DFT results

Crystal & Symmetry & Theory & p-type Seebeck coefficient S (10¹⁹ cm⁻³, 600 K, AMSET) [μV/K] & Inverse hole lifetime due to polar phonons in the impurity-free crystal at 600 K [per ps] \\
\hline
ordered Mg$_{0.75}$Cd$_{0.25}$Sb$_{2}$ & P1 & AMSET without the carriers' screening of phonons (r2SCAN's bands fitted to HSE06's, with spin-orbit coupling) & 437 & 56.3 \\